Computed values

We ran r2SCAN+rVV10 on orthorhombic LiPaSn2S5 in Cmc2_1, orthorhombic and found that its minimum lithium–sulfur bond distance d_min is 2.39 Å, its minimum protactinium–sulfur bond distance d_min is 2.62 Å and its minimum tin–sulfur bond distance d_min is 2.62 Å.
When orthorhombic Y2MgIr2 in Immm, orthorhombic is calculated with r2SCAN meta-GGA, the imaginary part of the dielectric constant due to interband transitions at 3 eV is 15 and the imaginary part of the dielectric constant due to interband transitions at 5 eV is 6.4.
We ran HSE06 hybrid DFT on orthorhombic CsKPtS2 in Imm2, orthorhombic and found that its calculated E_gap is 2.36 eV.
When trigonal Nb3SBr4Cl3 in P3m1, trigonal is calculated with r2SCAN+rVV10, the me* is 3.50 m₀.
We ran r2SCAN meta-GGA on suolunite (Ca2Si2O5(OH)2·H2O) in Fdd2 (remark: without LO-TO splitting) and found that its highest phonon wavenumber at q = 0 (without LO–TO splitting) is 3261 1/cm.
When the RbLaSe2(10-14)/InPS4(100) heterojunction is calculated with r2SCAN+rVV10 with HSE06 band edges, the valence band lineup (RbLaSe2 measured from InPS4) is 2.14 eV and the conduction band lineup (RbLaSe2 measured from InPS4) is 1.55 eV.
We ran HSE06 hybrid DFT on tetragonal ZnRuTaO6 in P4_2nm, tetragonal and found that its ion-clamped dielectric constant is 6.63, its n is 2.57, its optical anisotropy Δn is 0.086, its normal-incidence reflectance below the band gap is 0.194 and its electronic polarisability is 15.5 Å³ per formula unit.
When a mercury-site vacancy (V_{Hg}) in orthorhombic MgHg2Se3 in Imm2, orthorhombic (in the growth that favours it most) is calculated with r2SCAN+rVV10 with HSE06 band edges (remark: further charges may be stable), the defect formation energy ΔHD,q (q = +4, EF = EV) is 1.52 eV, the defect formation energy ΔHD,q (q = +3, EF = EV) is 1.40 eV, the defect formation energy ΔHD,q (q = +2, EF = EV) is 1.29 eV, the defect formation energy ΔHD,q (q = 0, EF = EV) is 1.83 eV and the defect formation energy ΔHD,q (q = -2, EF = EV) is 2.74 eV.